{"formula": "PuLiFr2I6", "sg": "Fm-3m, #225", "xc": "r2SCAN+rVV10", "effective mass of electrons [m_e]": 17.00}
{"formula": "InAc2TbO6", "sg": "P21/c, #14", "xc": "r2SCAN", "effective mass of electrons [m_e]": 0.37}
{"formula": "Hf15SiO32", "sg": "P1, #1", "xc": "r2SCAN", "effective mass of electrons [m_e]": 7.10}
{"formula": "C20Cl14N4", "sg": "P-1, #2", "case": "at p = 3 GPa", "xc": "r2SCAN+D3(BJ)", "effective mass of electrons [m_e]": 1.68}
{"formula": "Cr2Ag2SbS6", "sg": "C2/m, #12", "xc": "r2SCAN", "effective mass of electrons [m_e]": 5.10}
{"formula": "vacancy-ordered double perovskite PdCs2Br6", "sg": "Fm-3m, #225", "xc": "r2SCAN+rVV10", "effective mass of electrons [m_e]": 0.56}
{"formula": "Mg2SiGeO6", "sg": "P1", "case": "+1.5% uniaxial strain along [001], other dimensions held", "xc": "PBEsol", "remark": "doubtful: it relaxed to a cell whose proportions differ from the given one's by over 8%", "effective mass of electrons [m_e]": 0.38}
{"formula": "Zn5CdSe4Te2", "sg": "P31m, #157", "case": "+1.6% biaxial strain in (0001), no Poisson relaxation", "xc": "GLLB-SC", "effective mass of electrons [m_e]": 0.10}
{"formula": "NpLiRbTe3", "sg": "Cmcm, #63", "xc": "r2SCAN+rVV10", "effective mass of electrons [m_e]": 5.10}
{"formula": "PdCa3Sb2", "sg": "Pnma, #62", "xc": "r2SCAN+rVV10", "effective mass of electrons [m_e]": 0.61}
{"formula": "Ga2CaSe2Te2", "sg": "Cccm, #66", "xc": "PBEsol", "effective mass of electrons [m_e]": 0.31}
{"formula": "Au2KP", "sg": "I-42d, #122", "case": "under biaxial strain of -0.75% in the (001) plane", "xc": "HSE06", "remark": "doubtful", "effective mass of electrons [m_e]": 0.17}
{"formula": "HoTl2RbCl6", "sg": "R3, #146", "xc": "r2SCAN+rVV10", "effective mass of electrons [m_e]": 1.10}
{"formula": "Al2GaPAs2", "sg": "I-4m2, #119", "xc": "LDA", "remark": "doubtful", "effective mass of electrons [m_e]": 0.16}
{"formula": "ZrSc3Li3S8", "sg": "R-3m, #166", "xc": "r2SCAN", "effective mass of electrons [m_e]": 0.75}
{"formula": "SnMgSSe", "case": "sheet", "xc": "WC", "effective mass of electrons [m_e]": 0.21}
{"formula": "GaAgSr2F8", "sg": "C2/m, #12", "xc": "r2SCAN", "effective mass of electrons [m_e]": 0.67}
{"formula": "NpSr2Se4", "sg": "Pbam, #55", "xc": "r2SCAN+rVV10", "effective mass of electrons [m_e]": 10.00}
{"formula": "LaIClF", "sg": "R3m", "xc": "r2SCAN+rVV10", "effective mass of electrons [m_e]": 37.00}
{"formula": "Na2InBiCl6", "sg": "R3", "case": "on the lattice of Na2InBiBr6", "xc": "LDA", "effective mass of electrons [m_e]": 1.26}
{"formula": "Zn4Cd3SSe6", "sg": "Cm, #8", "case": "uniaxial [010] strain of +1.5%", "xc": "r2SCAN", "effective mass of electrons [m_e]": 0.12}
{"formula": "TaLaCa2O6", "sg": "P21/c, #14", "xc": "r2SCAN", "effective mass of electrons [m_e]": 1.16}
{"formula": "WNbRbO6", "sg": "Imma, #74", "xc": "r2SCAN", "effective mass of electrons [m_e]": 1.00}
{"formula": "C16H16N2O4Zn", "sg": "P2/c, #13", "xc": "r2SCAN+rVV10", "effective mass of electrons [m_e]": 5.10}